1. HfTiWSn in P4mm: PBEsol+DMFT electronic specific heat coefficient 6.172 mJ/(mol K²)
2. monoclinic FeNi$_{2}$Te$_{4}$ in #12, +1% biaxial strain in the (001) plane: PBEsol+DMFT electronic specific heat coefficient 20.895 mJ/(mol K²)